Simulation summary

## cubic Si₇Ge in #215
GFN1-xTB (tight binding) results
unit cell volume: 178.3 Å³
number of formula units Z: 1
volume per atom: 22.28 Å³

## tetragonal MgZnO₂ in #115
DFT-r2SCAN results
unit cell volume (8 atoms): 94.68 Å³

## Mn3Al in P4/mmm
r2SCAN-L results
unit cell volume (Z = 1): 44.87 Å³

## orthorhombic Be₂Al₃As₃Te₂ in #44
DFT-PBEsol results
unit cell volume: 450.2 Å³
number of formula units Z: 2

## monoclinic In₄Ga₂P₃Sb₂As in #8
MACE-MPA-0 (machine-learned potential) results
unit cell volume: 669.3 Å³
number of formula units Z: 2

## cubic MnFeCoAs in #216
DFT-PBE results
unit cell volume (Z = 4): 188.2 Å³

## Hf5Al3N in P63/mcm
DFT-r2SCAN results
unit cell volume: 317.3 Å³
number of formula units Z: 2

## cubic Ba₂TiSnO₆ in #225
SCAN results
unit cell volume: 535.3 Å³
number of formula units Z: 4

## orthorhombic CsKWO₄ in #63
DFT-r2SCAN results
unit cell volume (28 atoms): 651.3 Å³

## orthorhombic Na₃InP₂ in #72
DFT-PBEsol results
unit cell volume (Z = 4): 585.9 Å³

## CCl3F3Si in C2/m
SevenNet-l3i5+D3(BJ) (machine-learned potential) results
unit cell volume: 688.0 Å³
number of formula units Z: 4

## cubic Ca₃LaP₃ in #198
DFT-r2SCAN results
unit cell volume (28 atoms): 691.9 Å³
volume per atom: 24.71 Å³

## triclinic SICl in #1
r2SCAN+D3(BJ) results
unit cell volume: 207.8 Å³
number of atoms in the cell: 6
volume per atom: 34.63 Å³

## Ba2AuSn3 in Fmmm
DFT-r2SCAN results
unit cell volume: 1623 Å³
number of formula units Z: 8

## trigonal Fe₄GaSb in #156
DFT-r2SCAN results
unit cell volume: 81.42 Å³
number of formula units Z: 1
volume per atom: 13.57 Å³

## rhombohedral Pt₂PdIn₄ in #166
PET-OMAD-S (machine-learned potential) results
unit cell volume (hexagonal axes, Z = 3): 436.8 Å³
volume per atom: 20.80 Å³

## MgI2 in R-3m
PBEsol+D3(BJ) results
unit cell volume (hexagonal axes): 285.9 Å³
number of atoms in the cell: 9

## CoAl2O4 in Fd-3m
DFT-PBEsol results
remark: not the ground state
unit cell volume: 529.2 Å³
number of formula units Z: 8
volume per atom: 9.449 Å³

## tetragonal VMoN in #129
DFT-r2SCAN results
unit cell volume (Z = 2): 66.35 Å³

## In3GaSe4 in R3m
MACE-MPA-0+D3(BJ) (machine-learned potential) results
unit cell volume (hexagonal axes, 24 atoms): 692.6 Å³
volume per atom: 28.86 Å³

## Mg2GeSe4 in Pnma
r2SCAN+rVV10 results
unit cell volume: 662.5 Å³
number of formula units Z: 4

## monoclinic PNO₂F₆ in #12
SevenNet-0+D3(BJ) (machine-learned potential) results
unit cell volume (20 atoms): 243.1 Å³

## Ge4SnSiN8 in R3m
revPBE results
unit cell volume (hexagonal axes): 447.0 Å³
number of atoms in the cell: 42

## wurtzite CdTe
PET-OMat-S (machine-learned potential) results
unit cell volume: 145.5 Å³
number of formula units Z: 2